Sr2Zn2O2SeS (P3m1), F on S's site, in the growth that favours it most | r²SCAN with HSE06 band edges (remark: further charges may be stable) | defect formation energy ΔH_D,q (q = +1, E_F = E_V) -0.13 eV | defect formation energy ΔH_D,q (q = -1, E_F = E_V) 4.29 eV
ottemannite Sn2S3, temperature: 300, bands: hse06, carriers: electrons, doping: 19 | strained cells' stresses (r²SCAN+rVV10) | longitudinal elastic constant supplied to AMSET 56 GPa